Calculated properties

PbSnTe<sub>2</sub> [R3m], bismuth-for-lead substitution, at the chemical potential limit most favorable to the defect; r²SCAN+rVV10 with HSE06 band edges (remark: further charges may be stable); ΔE<sub>f</sub>(q = +1) with the Fermi energy at the VBM: 0.17 eV; ΔE<sub>f</sub>(q = -1) with the Fermi energy at the VBM: 0.35 eV
TeSe5 [C2], Sb on Se's site, site 2b at 0 0.95 0.5, in the growth that favours it most; r²SCAN+rVV10 with HSE06 band edges; ΔE<sub>f</sub>(q = 0) with the Fermi energy at the VBM: 1.37 eV; ΔE<sub>f</sub>(q = -1) with the Fermi energy at the VBM: 1.39 eV
ordered W<sub>0.5</sub>Mo<sub>0.5</sub>S<sub>2</sub> [Amm2], nickel-for-tungsten substitution, at the chemical potential limit most favorable to the defect; r²SCAN+rVV10 with HSE06 band edges; ΔE<sub>f</sub>(q = +2) with the Fermi energy at the VBM: 3.34 eV; ΔE<sub>f</sub>(q = +1) with the Fermi energy at the VBM: 2.92 eV; ΔE<sub>f</sub>(q = 0) with the Fermi energy at the VBM: 3.02 eV; ΔE<sub>f</sub>(q = -1) with the Fermi energy at the VBM: 3.59 eV; ΔE<sub>f</sub>(q = -2) with the Fermi energy at the VBM: 4.70 eV; ΔE<sub>f</sub>(q = -3) with the Fermi energy at the VBM: 6.30 eV
natrotantite (Na<sub>2</sub>Ta<sub>4</sub>O<sub>11</sub>), gadolinium-for-sodium substitution, at the chemical potential limit most favorable to the defect; r²SCAN with HSE06 band edges (remark: further charges may be stable); ΔE<sub>f</sub>(q = +2) with the Fermi energy at the VBM: -7.85 eV
AgAlSiSe<sub>4</sub> [I-4], interstitial hydrogen atom, at the chemical potential limit most favorable to the defect; r²SCAN+rVV10 with HSE06 band edges; ΔE<sub>f</sub>(q = +1) with the Fermi energy at the VBM: 0.47 eV; ΔE<sub>f</sub>(q = 0) with the Fermi energy at the VBM: 2.59 eV; ΔE<sub>f</sub>(q = -1) with the Fermi energy at the VBM: 3.42 eV; ΔE<sub>f</sub>(q = -2) with the Fermi energy at the VBM: 6.85 eV; ΔE<sub>f</sub>(q = -3) with the Fermi energy at the VBM: 10.28 eV
MgGa<sub>2</sub>GeN<sub>4</sub> [I-42m], magnesium antisite on the gallium site, at the chemical potential limit most favorable to the defect; r²SCAN with HSE06 band edges (remark: further charges may be stable); ΔE<sub>f</sub>(q = 0) with the Fermi energy at the VBM: 2.03 eV; ΔE<sub>f</sub>(q = -1) with the Fermi energy at the VBM: 2.63 eV
SbAs3Se6 [P21/m], interstitial Se, in the growth that favours it most; r²SCAN+rVV10 with HSE06 band edges; ΔE<sub>f</sub>(q = +2) with the Fermi energy at the VBM: 0.51 eV; ΔE<sub>f</sub>(q = +1) with the Fermi energy at the VBM: 1.15 eV; ΔE<sub>f</sub>(q = 0) with the Fermi energy at the VBM: 1.55 eV; ΔE<sub>f</sub>(q = -1) with the Fermi energy at the VBM: 2.52 eV; ΔE<sub>f</sub>(q = -2) with the Fermi energy at the VBM: 3.00 eV
barite (BaSO<sub>4</sub>), interstitial hydrogen atom, at the chemical potential limit most favorable to the defect; r²SCAN with HSE06 band edges; ΔE<sub>f</sub>(q = +1) with the Fermi energy at the VBM: -1.95 eV; ΔE<sub>f</sub>(q = 0) with the Fermi energy at the VBM: 3.20 eV; ΔE<sub>f</sub>(q = -1) with the Fermi energy at the VBM: 6.47 eV
Bi2OS2 [P4/nmm], F on O's site, in the growth that favours it most; r²SCAN+rVV10 with HSE06 band edges (remark: further charges may be stable); ΔE<sub>f</sub>(q = +1) with the Fermi energy at the VBM: -1.00 eV
Cu<sub>2</sub>CdSnSe<sub>2</sub>S<sub>2</sub> [Fmm2], vacancy on the selenium sublattice, at the chemical potential limit most favorable to the defect; r²SCAN with HSE06 band edges (remark: further charges may be stable); ΔE<sub>f</sub>(q = 0) with the Fermi energy at the VBM: 0.90 eV
AgZnGaTe<sub>3</sub> [Cm], zinc antisite on the silver site, at the chemical potential limit most favorable to the defect; r²SCAN+rVV10 with HSE06 band edges; ΔE<sub>f</sub>(q = +1) with the Fermi energy at the VBM: -0.02 eV; ΔE<sub>f</sub>(q = 0) with the Fermi energy at the VBM: 0.94 eV
ordered PbZr<sub>0.5</sub>Ti<sub>0.5</sub>O<sub>3</sub> [R3m], interstitial chromium atom, at the chemical potential limit most favorable to the defect; r²SCAN with HSE06 band edges (remark: further charges may be stable); ΔE<sub>f</sub>(q = +6) with the Fermi energy at the VBM: -5.51 eV; ΔE<sub>f</sub>(q = +5) with the Fermi energy at the VBM: -5.22 eV; ΔE<sub>f</sub>(q = +4) with the Fermi energy at the VBM: -4.73 eV; ΔE<sub>f</sub>(q = +3) with the Fermi energy at the VBM: -3.74 eV; ΔE<sub>f</sub>(q = +2) with the Fermi energy at the VBM: -1.81 eV